According to r²SCAN+rVV10, BaBr4KLi (P2_1/m) has a mean electron effective mass of 0.52 m_e. According to DFT (PBEsol), BMg3N3 (P4/mmm) (P4/mmm starting geometry) has a lowest optical phonon at the zone centre (negative if imaginary) of 144.8 cm⁻¹, a mean lattice thermal conductivity at 300 K of 15.84 W/(m K), a lattice thermal conductivity across the c axis at 300 K of 18.28 W/(m K) and a mean lattice thermal conductivity at 300 K with a single isotope of each element of 16.31 W/(m K). At the r²SCAN+rVV10 level, C22H13F (P21) shows an energy above hull of 170 meV/atom, a cohesive energy of 5.61 eV/atom and a density of 1.48 g/cm³. According to r²SCAN+rVV10, rhombohedral MgTiO3(0001) with a rhombohedral NiTiO3(0001) overlayer has a work of separation of 2.74 J/m², a shortest distance across of 2.11 Å and an interface dipole of 0.853 eV. According to DFT (r2SCAN), Zr4Fe (I4/m) (remark: metallic, and in good metals electrons carry most of the heat) has a bulk over shear modulus of 3.02, a longitudinal sound speed of 4.50 km/s, a transverse sound speed of 2.16 km/s, a mean sound speed of 2.42 km/s, a Debye temperature of 264 K and a minimum lattice thermal conductivity of 0.65 W/(m K). At the r²SCAN+rVV10 level, amorphous TaBaOx (Ta:Ba = 71:29) (remark: a learned potential made the glass) shows a density of 7.086 g/cm³, a Young's modulus of 68.316 GPa, a mean coordination of the cations of 6.409, a mean bond length of 2.288 Å and a formation energy of -3.171 eV/atom. At the r²SCAN+rVV10 level, Pr2Br5 (P21/m) shows a vibrational free energy (50 K) of 20 meV/atom, a vibrational free energy (100 K) of 13 meV/atom, a vibrational free energy (200 K) of -14 meV/atom, a vibrational free energy (298 K) of -54 meV/atom, a vibrational free energy (600 K) of -218 meV/atom and a vibrational free energy (1000 K) of -496 meV/atom. According to hybrid DFT (HSE06), CoW (Pm-3m) (remark: not the ground state) has a net magnetic moment of 1.27 μB/atom. According to r²SCAN+D3(BJ), CSe2Ta2 (R-3m) has a volume of 17.3 Å³/atom. At the AM05 level, Fe2Ga3Ti3 (P-62m) shows a density of states within about 0.4 eV of the Fermi level of 0.725 states/eV per atom. At the DFT (r2SCAN) level, In2LaPt2 (I4/mmm) shows a width of hyperbolic range of 0.00 eV and a mean interband ε2 from 800 to 2500 nm of 28. At the HSE06 with spin–orbit coupling level, electron carriers in O7PVZn2 (Cm) (remark: The electrons are so heavy that they may hop rather than move in bands, which the calculation assumes) shows a Seebeck coefficient at 300 K (doping 1e+18 per cm³) of -710 μV/K, a Seebeck coefficient at 300 K (doping 1e+19 per cm³) of -511 μV/K, a Seebeck coefficient at 300 K (doping 1e+20 per cm³) of -315 μV/K and a Seebeck coefficient at 300 K (doping 1e+21 per cm³) of -134 μV/K.